{"formula": "MoWGeSi3", "sg": "P4mm", "xc": "GGA-PBEsol", "enthalpy of formation [eV atom⁻¹]": -0.42}